Formula & Symmetry & Functional & Polar well depth [meV atom⁻¹] & Polarization switching barrier [meV atom⁻¹] \\
\hline
CaSn2F6 & Cmc21 & r²SCAN+rVV10, an upper bound & 28.9 & 28.9 \\
(AsI$_3$)(PI$_3$) & P3, trigonal & r²SCAN+rVV10 & 112.1 & 112.1 \\